Computed values

Ga3AlSb4 [R3m]; PET-OMAD-S (machine-learned potential); entropy at 298.15 K 299.04 J/(mol K)
rhombohedral CdMgSe2 [No. 166]; PET-OMAD-S (machine-learned potential); entropy at 298.15 K 160.32 J/(mol K)
hexagonal silicon carbide (SiC) [No. 187]; DFT-PBEsol; entropy at 298.15 K 19.536 J/(mol K) [experimental value: SiC (phase not stated): standard entropy = 17 J/(mol K) (298 K)]
tetragonal AlNaSi [No. 129], at 4 GPa; DFT-PBEsol; entropy at 298.15 K 77.61 J/(mol K)